Calculated properties

Crystal & Space group & Functional & Result \\
\hline
Ba$_2$SrIr$_2$O$_9$ & Cm, #8 & HSE06 hybrid DFT & unit cell volume 412.2 Å³; number of atoms in the cell 28 \\
Na$_4$Cr$_6$TlO$_{12}$ & P$\bar{1}$, #2 & PBE+U & cell volume 269.6 Å³; number of formula units Z 1 \\
Ti$_2$FeSi$_2$ & C2/m, #12 & optB88-vdW & unit cell volume 281.0 Å³; number of formula units Z 4 \\
GaB$_2$N$_2$As & Fmm2, #42 & rev-vdW-DF2 & volume of the unit cell (Z = 4) 297.2 Å³; volume per atom 12.39 Å³ \\
YbCdPb & P-62m & r2SCAN meta-GGA & volume of the conventional unit cell 243.6 Å³; number of formula units Z 3; volume per atom 27.07 Å³ \\
Rb2NiF6 & Fm-3m & r2SCAN meta-GGA & conventional cell volume (Z = 4) 594.0 Å³ \\
CaZnSnSe$_4$ & Aem2, #39 & PET-MAD-S 1.6 (machine-learned potential) & unit cell volume 793.2 Å³; number of atoms in the cell 28 \\
ordered HgGa$_{0.5}$Al$_{0.5}$ & C2/m, #12 & HSE03 & volume of the unit cell 167.8 Å³; number of atoms in the cell 8 \\
AcBiTe & Pnma, #62 & r2SCAN meta-GGA & volume of the conventional unit cell 432.2 Å³; number of formula units Z 4 \\
Lu$_3$HfN$_4$ & Cmmm, #65 & r2SCAN meta-GGA & unit cell volume 203.4 Å³; number of formula units Z 2 \\
ordered Hf$_{0.75}$Zr$_{0.25}$O$_2$ & P$\bar{4}$m2, #115 & r2SCAN meta-GGA & unit cell volume (12 atoms) 132.3 Å³ \\
Cu (copper) & - & CHGNet 0.3.0 (machine-learned potential) & conventional cell volume (4 atoms) 47.32 Å³; volume per atom 11.83 Å³ \\
Li$_2$Fe$_4$O$_3$F$_8$ & P$\bar{1}$, #2 & r²SCAN+U & cell volume V (17 atoms) 196.4 Å³; volume per atom 11.55 Å³ \\
ordered Cs$_{0.75}$Rb$_{0.25}$F & Pm$\bar{3}$m, #221 & r2SCAN meta-GGA & cell volume V 209.0 Å³; number of atoms in the cell 8 \\
Nb4Al2CN & P-3m1 & PET-MAD-S 1.6 (machine-learned potential) & volume of the conventional unit cell 114.3 Å³; number of formula units Z 1 \\
MoWTl$_2$O$_8$ & Pmmm, #47 & DFT (PBEsol) & unit cell volume 159.3 Å³; number of formula units Z 1 \\
Ca$_3$MgTa$_2$N$_6$ & C2/m, #12 & r2SCAN meta-GGA & unit cell volume (24 atoms) 292.6 Å³; volume per atom 12.19 Å³ \\
TaPdIn & Cmcm, #63 & r2SCAN meta-GGA & unit-cell volume 212.0 Å³; number of atoms in the cell 12; volume per atom 17.66 Å³ \\
AgCd2GaO4 & I-42m & r2SCAN meta-GGA & cell volume (Z = 2) 237.4 Å³; volume per atom 14.84 Å³ \\
In$_2$NP & Pmm2, #25 & MACE-MPA-0 (machine-learned potential) & conventional cell volume (12 atoms) 249.0 Å³ \\
FeNi7N & P1 & r2SCAN meta-GGA & unit cell volume 278.1 Å³; number of formula units Z 3; volume per atom 10.30 Å³ \\
ThBi2 & P4/nmm & PET-OMat-S (machine-learned potential) & unit-cell volume (6 atoms) 195.3 Å³ \\
W$_2$O$_2$(PO$_4$)(P$_2$O$_7$) & P$\bar{1}$, #2 & r²SCAN+U & cell volume (36 atoms) 522.4 Å³; volume per atom 14.51 Å³ \\
Cs$_2$CoO$_3$ & Cmcm, #63 & r2SCAN meta-GGA & unit cell volume (24 atoms) 535.7 Å³ \\